Computed values

LiCuMn7Te12 (space group P-3m1)
functional: r2SCAN
magnetic moment: 27.00 μB per formula unit

OsHBr6 (space group C2/m)
functional: mBEEF
remark: another spin order may be lower
total magnetization: 3.00 μB per formula unit